Simulation summary

r²SCAN0 predicts that orthorhombic YFO has a formation energy of -3.04 eV/atom. r2SCAN predicts that Y3Si6N11 in P4bm, no. 100 has a linear strain along a (%) per 1% increase in volume of 0.32 and a linear strain along c (%) per 1% increase in volume of 0.35. r2SCAN predicts that a (01-13) slab of Li3BaYCd2Sb4 in P3m1, no. 156 has a surface energy σ of 0.47 J m-2. r2SCAN gives Fe4Ni3PtSi16 in P4/mmm, no. 123 a theoretical E_gap of 0.00 eV. PBEsol+DMFT predicts that Cr2Ir2CoNi in P-1, no. 2 (superlattice, 2/2 stacking) has a theoretical E_gap of 0.00 eV. MGGAC predicts that L12 PtNi3 in Pm-3m, no. 221 (biaxially strained by +2% in the (110) plane) has a net spin moment of 0.73 μB per atom. When unstrained PtNi3 (Cu3Au type (L1_2), ordered, Pm-3m) is measured, the saturation moment per atom is 0.38 μB (annealed, ordered; extrapolated to 0 K). r²SCAN+rVV10 gives Ag2RhBr6 in P-31m, no. 162 a plasma frequency ω_p of 1.44 eV, an rms Fermi velocity ⟨v_F²⟩^(1/2) of 1.59 ×10⁵ m/s, an electrical resistivity times electron MFP of 40.8 ×10⁻¹⁶ Ω m², a minimum plasma frequency of 1.40 eV, a max. plasma freq. of 1.50 eV and a ρ_0λ along the best axis of 36.4 ×10⁻¹⁶ Ω m². HSE06 gives substitutional O on the P site complexed with a vacancy on the In sublattice (OP–VIn) in zinc-blende indium monophosphide (remark: O_P–v_In can rearrange into a lower defect; v_In can rearrange into a lower defect) a binding energy of the complex (E_F at midgap, positive = bound) of 1.78 eV and a binding energy of the complex (E_F at the CBM, positive = bound) of 1.84 eV. r²SCAN with HSE06 band edges gives substitutional F on the O site (FO) in BaPd(SO4)2 in C2/m, no. 12 (4i Wyckoff site with reduced coordinates (0.36, 0, 0.03)) a zero-phonon energy for hole capture at a centre of charge 0 of 2.16 eV, a reorganisation energy λ for hole capture by a centre of charge 0 of 0.76 eV, an average vibrational quantum for hole capture by a center of charge 0 of 70 meV, a lower bound on the Huang–Rhys factor S for hole capture in charge state 0 of 10.9, a classical energy barrier for hole capture by multiphonon emission at charge 0 of 0.64 eV and a peak photon energy emitted if hole capture by the 0 charge state is radiative of 1.40 eV. r2SCAN predicts that Ni–Fe–Hf metallic glass (49 at.% Ni, 40 at.% Fe and 11 at.% Hf) (remark: a learned potential made the glass; this method failed its lab check) has a phonon contribution to the thermal conductivity at 300 K of 0.75 W m⁻¹ K⁻¹. r2SCAN gives LiAcPu2N4 in Cmcm, no. 63 a magnetisation μ_0M of 0.79 T and an electron spin polarisation at ε_F of 100 %. r2SCAN gives Y5AgS4 in C2/m, no. 12 a C11 of 130 GPa, a C12 of 75.7 GPa, a C13 of 53.2 GPa, a C22 of 150 GPa, a C23 of 40.9 GPa and a C33 of 153 GPa. HSE06 gives LiInSi2O6 pyroxene a static k value of 7.2. r²SCAN+D3(BJ) predicts that XeCl4 in I4/m, no. 87 (under 4 GPa pressure) has a c44 of 0.10 GPa. r2SCAN predicts that LiRa2Fe2N3 in C2/c, no. 15 has a magnitude of the spin contribution to the iron magnetic moment in the presence of SOC of 2.54 μB. r²SCAN with HSE06 band edges gives a vacancy on the Al sublattice (VAl) in Sr5CaAl2O8F2 in Fmm2, no. 42 a zero-phonon line (ZPL) for electron capture at q = -2 of 3.77 eV, a reorganization energy for electron capture by the q = -2 defect of 1.37 eV, a mean energy of the phonons coupled to electron capture by a center of charge -2 of 50 meV, a lower bound on the Huang–Rhys factor S for electron capture in charge state -2 of 27.4, a classical electron capture barrier for charge state -2 of 1.06 eV and a luminescence peak if a centre of charge -2 captures an electron radiatively of 2.41 eV.